DFT-PBEsol predicts that Ga6InAs7 (R3m) has a unit cell volume (hexagonal axes) of 984.2 Å³ and a number of formula units Z of 3.